Y2NiZn (Fm-3m) by r²SCAN+rVV10 → unit-cell volume (Z = 4) 328.5 Å³, volume per atom 20.53 Å³
Li5H4F (R-3m) by vdW-DF2 → unit-cell volume (hexagonal axes, Z = 3) 247.2 Å³